DFT results

orthorhombic LaPS [Pnma, orthorhombic], H interstitial defect, in the growth that favours it most by r2SCAN with HSE06 band edges (remark: further charges may be stable) => formation energy with the Fermi level at midgap 1.10 eV
cubic Sc$_3$SnB [Pm-3m, cubic] by DFT (r2SCAN) => modulus of rigidity (G) 75 GPa, E 175 GPa